Au3Co (Pm-3m) | PBEsol (remark: not the ground state) | total magnetic moment: 1.61 μB/formula unit
Nb7Re3Ru2Ge6 (P1) | r2SCAN | total magnetic moment: 0.00 μB/formula unit
UKRbCl6 (P-31c) | r2SCAN+U | total magnetic moment: 2.00 μB/formula unit
Hf3Lu8Se18 (C2/m) | r2SCAN+D4 | total magnetic moment: 0.00 μB/formula unit
Cs2WBr2F4 (I4/mmm) | r2SCAN+U+rVV10 | total magnetic moment: 0.00 μB/formula unit
U2Na15P3 (R-3m) | r2SCAN (remark: the magnetic order is undecided) | total magnetic moment: 4.54 μB/formula unit
Os2SrSi2 (I4/mmm) | r2SCAN | total magnetic moment: 0.00 μB/formula unit
Mg7Pd (Im-3m) | r2SCAN | total magnetic moment: 0.00 μB/formula unit
IrCo3 (R-3m) | r2SCAN | total magnetic moment: 0.00 μB/formula unit
beta-MnNi | rSCAN | total magnetic moment: 4.66 μB/formula unit
caesium metaborate (CsBO2) (R-3c) | r2SCAN | total magnetic moment: 0.00 μB/formula unit
SnMn4Ge (P4/nmm) | r2SCAN | total magnetic moment: 0.00 μB/formula unit
Pd32Fe31Hf (I4/mmm) | r2SCAN | total magnetic moment: 107.75 μB/formula unit
CaZrO3 (R3c) | r2SCAN | total magnetic moment: 0.00 μB/formula unit
AuGeSe3 (P21/m) | r2SCAN+rVV10 | total magnetic moment: 0.00 μB/formula unit
natisite-type lithium vanadyl silicate | r2SCAN+U | total magnetic moment: 0.00 μB/formula unit
NaI3Br3 (P1) | r2SCAN+rVV10 | total magnetic moment: 0.00 μB/formula unit
Fe3MoGe4 (R3) | RPBE (remark: another spin order may be lower) | total magnetic moment: 4.70 μB/formula unit
NpCd2YO6 (R3) | r2SCAN+U | total magnetic moment: 2.0 μB/formula unit
Pb2Zr3C2 (R-3m) | r2SCAN+rVV10 | total magnetic moment: 0.00 μB/formula unit
Cu3Pt2Ni (Pmmm) | PBEsol+SOC (remark: another spin order may be lower) | total magnetic moment: 0.90 μB/formula unit
Sn4In4Ru3Mn (P4) | BEEF-vdW (remark: another spin order may be lower) | total magnetic moment: 2.53 μB/formula unit
GaSbTe (Pnma) | r2SCAN | total magnetic moment: 0.00 μB/formula unit
SnTiCrO6 (P42nm) | r2SCAN+U | total magnetic moment: 2.00 μB/formula unit
PtHfLa (I4/mmm) | r2SCAN | total magnetic moment: 0.00 μB/formula unit
GaFe3 (Pm-3n) | r2SCAN | total magnetic moment: 7.46 μB/formula unit
scheelite-type silver(I) perrhenate | r2SCANh | total magnetic moment: 0.00 μB/formula unit
Sc5BS4 (I4/m) | r2SCAN | total magnetic moment: 0.00 μB/formula unit
IrMnGe2 (P6/mmm) | LDA (remark: another spin order may be lower) | total magnetic moment: 1.68 μB/formula unit
Al3CoCu2 (P4/mmm) | v2-sregTM | total magnetic moment: 0.71 μB/formula unit
PtMn3 (Pm-3n) | SCAN (remark: not the ground state) | total magnetic moment: 12.0 μB/formula unit
GaH4N (Amm2) | HSE06+D3 | total magnetic moment: 0.00 μB/formula unit